## Ba2SiSe5 (Cm)
DFT (r2SCAN) results
unit cell volume: 497.7 Å³
number of atoms in the cell: 16

## YCr4Cu3O12 (Im-3)
r2SCAN+rVV10 results
remark: doubtful
unit cell volume (40 atoms): 377.2 Å³

## BaDyCuTe3 (Cmcm)
r2SCAN+rVV10 results
conventional cell volume (Z = 4): 737.3 Å³

## fluorite-type SnO2 (Fm-3m)
DFT (PBEsol) results
unit-cell volume: 131.5 Å³
number of atoms in the cell: 12

## Ru2IrNi (P-6m2)
DFT-LDA results
unit-cell volume: 50.48 Å³
number of formula units Z: 1

## antifluorite dimagnesium germanide (Fm-3m)
DFT (r2SCAN) results
unit cell volume: 256.6 Å³
number of atoms in the cell: 12
volume per atom: 21.38 Å³

## ordered W3Se0.5S1.5 (Amm2)
rVV10 results
volume of the conventional unit cell: 352.4 Å³
number of atoms in the cell: 20

## Pb2HgZnTe4 (Pmm2)
r2SCAN+rVV10 results
remark: doubtful: it relaxed to a cell whose proportions differ from the given one's by over 8%
volume of the unit cell (8 atoms): 295.7 Å³

## Sr5Al9 (R-3m)
DFT (PBE) results
volume of the conventional unit cell (hexagonal axes): 1066 Å³
number of atoms in the cell: 42

## Nb3PoCl7 (P63mc)
r2SCAN+rVV10 results
volume of the conventional unit cell: 560.6 Å³
number of atoms in the cell: 22
volume per atom: 25.48 Å³

## NaAg3TiS4 (P-43m)
DFT (r2SCAN) results
cell volume V: 218.6 Å³
number of formula units Z: 1

## TiMnFePt (F-43m)
DFT (PBEsol) results
cell volume V: 214.6 Å³
number of atoms in the cell: 16